| compound | symmetry | system | expt. | functional | remark | result |
|---|---|---|---|---|---|---|
| TaW5Pt2 | P-4m2 | - | - | BEEF-vdW | - | volume 16.3 Å³ per atom |
| a-Si-Al-B-O (cation ratio Si:Al:B = 71:23:6) | - | - | - | r²SCAN+rVV10 | a learned potential made the glass | mean Born charge (Al) 2.65 e; mean Born charge (B) 2.20 e; mean Born charge (O) -1.63 e; mean Born charge (Si) 3.20 e |
| Nb4C2SbP | P-6m2 | - | - | r2SCAN | - | shear modulus 109 GPa; Young's modulus 277 GPa; Poisson ratio 0.27; density 7.70 g/cm³; hydrostatic bulk modulus 202 GPa; universal anisotropy index 0.12 |
| Gd2V2O7 | C2 | 155Gd Mössbauer spectrum | - | r2SCAN | - | mean isomer shift against a source in SmPd3 0.51 mm/s |
| Zr2TiZn5 | I4/mmm | - | - | r2SCAN | - | absorption of a small sphere in water (400 to 700 nm) 14 μm²/μm³; absorption of a small sphere in water (700 to 1350 nm) 4.9 μm²/μm³ |
| CdSeO4 | Pmn2_1 | - | - | r2SCAN | - | electron mass (along a) 0.36 m_e; electron mass (along c) 0.36 m_e; electron mass (along b) 0.37 m_e |
| Y2Ni3 | Fdd2 | - | - | r2SCAN | - | width of hyperbolic range 0.00 eV; mean interband ε2 from 800 to 2500 nm 44 |
| ZnP3 | Pmmn | at 300 K | - | r2SCAN | metallic, and in good metals electrons carry most of the heat; the lattice part leaves out scattering by electrons, so may be too high | lattice thermal conductivity within one 100 nm grain (a) 7.8 W/(m K); lattice thermal conductivity within one 100 nm grain (b) 6.8 W/(m K); lattice thermal conductivity within one 100 nm grain (c) 5.5 W/(m K) |
| Ca3TaNb3N8 | R-3m | - | - | r2SCAN | - | field gradient Vzz (Ca) -3.24 ×10²¹ V/m²; field gradient's asymmetry (Ca) 0.03; quadrupole coupling size (Ca) 3.20 MHz; highest NQR line (Ca) 0.686 MHz; field gradient Vzz (Ta) -1.08 ×10²¹ V/m²; field gradient's asymmetry (Ta) 0.00 |
| Mg2La3Ag | P4/mmm | - | - | PBEsol | - | bulk modulus 42 GPa |
| La2PtAu3 | Pmm2 | - | - | r2SCAN | elastically unstable | elastic constant (C44) 9.1 GPa; elastic constant (C55) -7.4 GPa; elastic constant (C66) 32.1 GPa |
| SrCo2Al9 | P6/mmm | (0001) surface, ending in SrCo2Al3 over 6 Al and, on the other side, ending in 6 Al over SrCo2Al3 | - | r2SCAN | - | mean surface energy 1.54 J/m²; mean tensile surface stress averaged over directions 1.4 N/m |
| La3ScIn12 | P4/mmm | - | - | r2SCAN | - | states at the Fermi level per eV per atom of its element (La 5d) 0.61; states at the Fermi level per eV per atom of its element (La 4f) 0.15; states at the Fermi level per eV per atom of its element (Sc 3d) 0.88; states at the Fermi level per eV per atom of its element (In 5s) 0.11; states at the Fermi level per eV per atom of its element (In 5p) 0.31 |
| HfZr2TiN2(010) | Amm2 | 3.8 Å film | - | r2SCAN | - | density of states within about 0.2 eV of the Fermi level 0.880 states/eV per atom |
| Ti2Co3NiAl10 | Amm2 | -0.8% uniaxial strain along [010] | - | PBEsol | - | volume 13.4 Å³ per atom |
| Bi2TeO6 | Cmce | conduction electrons | - | HSE06 + spin-orbit coupling | - | Seebeck coefficient at 900 K (doping 1e+18 per cm³) -538 μV/K; Seebeck coefficient at 900 K (doping 1e+19 per cm³) -341 μV/K; Seebeck coefficient at 900 K (doping 1e+20 per cm³) -164 μV/K; Seebeck coefficient at 900 K (doping 1e+21 per cm³) -69 μV/K |
| LuGa(BO3)2 | R-3 | - | - | G0W0 from r²SCAN | - | least direct gap by G0W0 from r2SCAN 8.11 eV; excess of the least direct gap over the band gap by G0W0 from r2SCAN 0.19 eV |
| CaP2O6 | C2/m | - | CaP2O6 (amorphous): formation enthalpy -587 kcal/mol (298 K, glassy) | RPA@r²SCAN | doubtful: it includes the strain energy of another functional's geometry | formation energy -2.48 eV per atom |
| Ta4AuZnC2 | P-6m2 | - | - | r2SCAN | - | colour CIELAB (L*) 76; colour CIELAB (a*) -1; colour CIELAB (b*) 6; colour CIELAB (C*) 6 |
| Zr3Ni2Pd2Sb4 | Pm | - | - | HSE06 + spin-orbit coupling | - | undoped conductivity over relaxation time (third, 300 K) 15 ×10¹⁸ per Ω m s; undoped conductivity over relaxation time (third, 600 K) 17 ×10¹⁸ per Ω m s; undoped conductivity over relaxation time (third, 900 K) 18 ×10¹⁸ per Ω m s |
| corundum-type In2O3 | R-3c | Li-on-In substitution (Li_In), 1 in 12 | - | PBEsol | - | substitution energy 3.80 eV |
| NaFePO4 | Pnma | - | - | r²SCAN+U | - | rms displacement along one axis at 0 K (Na) 0.065 Å; rms displacement along one axis at 0 K (Fe) 0.046 Å; rms displacement along one axis at 0 K (P) 0.040 Å; rms displacement along one axis at 0 K (O) 0.059 Å |
| Y5MgS6 | C2/m | - | - | r2SCAN | - | volume 20.6 Å³ per atom |
| Ca5Ge3O11 | P-1 | - | - | r2SCAN | - | electron mass (at 37° from the normal to the bc plane) 0.46 m_e; electron mass (at 12° from c) 0.50 m_e; electron mass (at 40° from b) 0.51 m_e |
| PdAlTe2 | P2/m | - | - | r²SCAN+rVV10 | - | exfoliation energy 20.0 meV/Å² |
| SrPu2H8 | C2/m | - | - | r2SCAN | - | energy above hull 8 meV/atom; cohesive energy 3.05 eV/atom; density 8.06 g/cm³; formation energy with spin-orbit coupling -0.595 eV/atom |
| amorphous Sr-doped SiO2 (8 cation % Sr) | - | - | - | r2SCAN | a learned potential made the glass | static dielectric constant 4.56 |
| Ca2Pt2Au | C2/c | - | - | r2SCAN | - | elastic constant (C46) 7.8 GPa |
| CdCoP4O12 | C2/c | - | - | r²SCAN+U | - | electrons per atom (filled shells, O 2p) 5.0; band centre from the valence band top (filled shells, O 2p) -3.84 eV |
| Cs3Hg2CdF9 | P-3m1 | - | - | r2SCAN | - | elastic constant (C11) 88.8 GPa; elastic constant (C12) 46.3 GPa; elastic constant (C13) 50.5 GPa; elastic constant (C33) 84.6 GPa; elastic constant (C44) 25.3 GPa; elastic constant (C14) -5.9 GPa |
| Hf2FeCoRh2Al2 | P-4m2 | - | - | r²SCAN + spin-orbit coupling | - | orbital moments (spins along c, Co) 0.046 μB; orbital moments (spins along a, Co) 0.047 μB |
| Cs2TcH9 | P-62m | - | - | r2SCAN | - | energy above hull 0.0 meV/atom; cohesive energy 2.67 eV/atom; density 3.24 g/cm³ |